Calculations on FrSn5Cl11 (space group #12) with r²SCAN+rVV10 yield an energy above hull of 61 meV/atom, a density of 3.95 g/cm³ and a formation energy with spin-orbit coupling of -1.292 eV/atom.
Calculations on RbSeO3F (space group #62) with r2SCAN yield an energy above hull of 0.0 meV/atom, a cohesive energy of 3.54 eV/atom and a density of 3.61 g/cm³.
Calculations on CaBi2O3(TeO3) (space group #146) with r2SCAN yield an energy above hull of 110 meV/atom, a cohesive energy of 4.20 eV/atom, a density of 7.15 g/cm³ and a formation energy with spin-orbit coupling of -1.503 eV/atom.
With r²SCAN+rVV10, we obtain for RbTlI2 (space group #123) an energy above hull of 9 meV/atom, a cohesive energy of 2.73 eV/atom, a density of 5.82 g/cm³ and a formation energy with spin-orbit coupling of -1.157 eV/atom.
With r²SCAN+rVV10, we obtain for Tl5PSe4Cl2 (space group #38) an energy above hull of 44 meV/atom, a cohesive energy of 3.02 eV/atom, a density of 6.58 g/cm³ and a formation energy with spin-orbit coupling of -0.567 eV/atom.
With r2SCAN, we obtain for Na2AsH (space group #107) an energy above hull of 0.0 meV/atom, a cohesive energy of 2.28 eV/atom and a density of 2.34 g/cm³.
Calculations on Al2Te2Se (space group Imm2) with r²SCAN+rVV10 yield an energy above hull of 22 meV/atom, a cohesive energy of 3.71 eV/atom, a density of 4.33 g/cm³ and a formation energy with spin-orbit coupling of -0.660 eV/atom.
Calculations on CsKSiOS2 (space group P-1) with r²SCAN+rVV10 yield an energy above hull of 32 meV/atom, a cohesive energy of 4.38 eV/atom and a density of 2.94 g/cm³.
With r²SCAN+rVV10, we obtain for NaC3H2O3N3·H2O (space group #2) an energy above hull of 5 meV/atom, a cohesive energy of 4.88 eV/atom and a density of 1.98 g/cm³.
Calculations on C6H12MnO14P2 (space group #2) with r²SCAN+U+rVV10 yield an energy above hull of 132 meV/atom and a density of 2.18 g/cm³.
With r²SCAN+rVV10, we obtain for K3ScBr6 (space group #14) an energy above hull of 12 meV/atom, a cohesive energy of 3.58 eV/atom and a density of 3.23 g/cm³.
Calculations on NaPbVF6 (space group #163) with r²SCAN+U yield an energy above hull of 14 meV/atom, a density of 4.81 g/cm³ and a formation energy with spin-orbit coupling of -2.918 eV/atom.
Calculations on C18H18N2S2 (space group Cc) with r²SCAN+rVV10 yield an energy above hull of 157 meV/atom, a cohesive energy of 4.94 eV/atom and a density of 1.38 g/cm³.
With r2SCAN, we obtain for LiAcOsH6 (space group #187) an energy above hull of 66 meV/atom, a cohesive energy of 3.48 eV/atom, a density of 7.67 g/cm³ and a formation energy with spin-orbit coupling of -0.455 eV/atom.
Calculations on Na3BaSr2BiAs2 (space group #38) with r²SCAN+rVV10 yield an energy above hull of 24 meV/atom, a cohesive energy of 3.04 eV/atom, a density of 4.62 g/cm³ and a formation energy with spin-orbit coupling of -1.010 eV/atom.
With r2SCAN, we obtain for AgZrO(AsO4) (space group #15) an energy above hull of 27 meV/atom, a cohesive energy of 5.23 eV/atom and a density of 5.24 g/cm³.